{"formula": "SbTi3", "sg": "No. 221", "xc": "PET-OMat-S (machine-learned potential)", "unit cell volume (4 atoms) [Å³]": 71.35}
{"formula": "barium iodide", "sg": "No. 225", "xc": "r²SCAN+rVV10", "unit cell volume (12 atoms) [Å³]": 560.6, "volume per atom [Å³]": 46.72}
{"formula": "N5Sc6", "sg": "No. 12", "xc": "r²SCAN", "unit cell volume [Å³]": 276.1, "number of atoms in the cell": 22}
{"formula": "AgKPuS3", "sg": "No. 11", "xc": "r²SCAN+rVV10", "unit cell volume (12 atoms) [Å³]": 304.0}
{"formula": "AgW", "sg": "No. 51", "xc": "LDA", "unit cell volume [Å³]": 62.60, "number of atoms in the cell": 4, "volume per atom [Å³]": 15.65}
{"formula": "CrNdS3", "sg": "No. 14", "xc": "r²SCAN", "unit cell volume (20 atoms) [Å³]": 414.0}
{"formula": "ordered Rb2.5Li0.5Bi", "sg": "No. 194", "xc": "r²SCAN+rVV10", "unit cell volume (16 atoms) [Å³]": 749.8}
{"formula": "HfZrTi2O8", "sg": "P2", "xc": "GGA-PBEsol", "unit cell volume [Å³]": 152.0, "number of formula units Z": 1, "volume per atom [Å³]": 12.67}
{"formula": "Al2Be7CuMn2", "sg": "No. 166", "xc": "r²SCAN", "unit cell volume (hexagonal axes) [Å³]": 357.1, "number of atoms in the cell": 36}
{"formula": "F2MoO4Zr", "sg": "No. 47", "xc": "PET-OMAD-S (machine-learned potential)", "unit cell volume (8 atoms) [Å³]": 125.7}
{"formula": "ordered TaAs0.5P0.5", "sg": "No. 44", "xc": "SevenNet-l3i5 (machine-learned potential)", "unit cell volume (8 atoms) [Å³]": 135.1, "volume per atom [Å³]": 16.89}
{"formula": "AuGaCl4", "sg": "C2/m", "xc": "rev-vdW-DF2", "unit cell volume (24 atoms) [Å³]": 681.8}
{"formula": "cotunnite (lead chloride)", "sg": "No. 62", "xc": "r²SCAN+rVV10", "unit cell volume (Z = 4) [Å³]": 309.5}
{"formula": "CoFe6Ni7", "sg": "P4/mmm", "xc": "GGA-PBEsol", "unit cell volume [Å³]": 149.7, "number of formula units Z": 1}
{"formula": "Cs2NaAuCl6", "sg": "I4/mmm", "xc": "GGA-PBE", "unit cell volume (20 atoms) [Å³]": 653.0}
{"formula": "CaSeO4", "sg": "I41/amd", "xc": "mBEEF", "unit cell volume [Å³]": 341.1, "number of formula units Z": 4}